Computed values

NdPdAs (P6₃/mmc, no. 194) by HSE => undoped carriers of each sign (300 K) 4.7e+20 per cm³, undoped carriers of each sign (600 K) 5.2e+20 per cm³, undoped carriers of each sign (900 K) 6e+20 per cm³
ZrFe₂Zn₂₀ (Fd-3m, no. 227) by r²SCAN => states at the Fermi level per eV per atom of its element (Zr 4d) 0.67, states at the Fermi level per eV per atom of its element (Fe 3d) 0.96, states at the Fermi level per eV per atom of its element (Zn 3d) 0.007
Ba₄Cr₂NbS₉ (P321, no. 150) by r²SCAN => calculated least direct gap 0.82 eV
GdSbO₄ (C2/c, no. 15) by r²SCAN => energy of formation -2.53 eV per atom
C₃H₃InO₆ (P6₃, no. 173), interstitial hydrogen by HSE => transition level above valence band (+1/-1) 3.98 eV, transition level below conduction band (+1/-1) 2.82 eV
NaScTiO4 (Pmc21), (010) surface by HSE06, as a correction to r2SCAN+rVV10 (remark: the crystal distorts in a learned potential) => surface ionisation energy by HSE06 7.75 eV, surface electron affinity by HSE06 3.48 eV
Ag₃SbBr₂F₆ (C2/m, no. 12), Ag 3d core-level photoemission, reference: silver, in space group 225 by r²SCAN => binding energy from the valence band top 367.36 eV, binding energy shift -0.94 eV, initial state part of the shift -2.90 eV, screening part of the shift 1.96 eV
RbLiO (Pnma, no. 62) by rev-vdW-DF2 => highest vibration at Γ, without the longitudinal shift 675 cm⁻¹
montroydite (HgO) (Pnma, no. 62) by r2SCAN+rVV10 => density 11.23 g/cm³, cohesive energy 2.24 eV/atom [experiment: density = 11.1 g/cm³ (red, orthorhombic, 298 K), cohesive energy = 2.0619 eV per atom (rhombic, 0 K)]
CuAgSi₂N₂O₂ (Pm, no. 6) by r²SCAN => mean electron mass 0.39 electron masses
Ti5Ru6Sn (Immm) by r²SCAN => electrons per atom (filled shells, Ti 3d) 2.7, band centre from the Fermi level (filled shells, Ti 3d) -2.71 eV, electrons per atom (filled shells, Ru 4d) 7.4, band centre from the Fermi level (filled shells, Ru 4d) -2.89 eV, electrons per atom (filled shells, Sn 5s) 1.3, band centre from the Fermi level (filled shells, Sn 5s) -8.96 eV
Li₂BeSiO₄ (C222₁, no. 20), hole carriers by r2SCAN+SOC => Seebeck coefficient at 900 K (doping 1e+18 per cm³) 832 μV/K, Seebeck coefficient at 900 K (doping 1e+19 per cm³) 634 μV/K, Seebeck coefficient at 900 K (doping 1e+20 per cm³) 437 μV/K, Seebeck coefficient at 900 K (doping 1e+21 per cm³) 247 μV/K
Sc₂ZrZn (P4/mmm, no. 123) by r²SCAN => states at the Fermi level 0.92 per eV per atom
Ba₂HoInSe₅ (Cmc2₁, no. 36) by r2SCAN+rVV10 => electrons per atom (filled shells, Se 4p) 4.9, band centre from the valence band top (filled shells, Se 4p) -1.61 eV
Ge₂SeS (P2₁/m, no. 11), gallium-on-germanium substitution, crystallographic site 2e, x/a = 0.36, y/b = 0.25, z/c = 0.88 by r2SCAN+rVV10 with HSE06 band edges => transition level above valence band (0/-1) 0.47 eV, transition level below conduction band (0/-1) 1.07 eV
Gd2Ti4O11 (C2/c), at 600 K by r²SCAN => lattice thermal conductivity (a) 1.6 W/(m K), lattice thermal conductivity (b) 2.3 W/(m K), lattice thermal conductivity (c) 2.0 W/(m K)